Computed values

Crystal & Space group & Functional & Unit cell volume (Z = 1) [Å³] & Volume per atom [Å³] \\
\hline
ZrW$_{2}$O$_{8}$ (zirconium tungstate) & P-3m1 & r2SCAN meta-GGA & 184.2 & 16.75 \\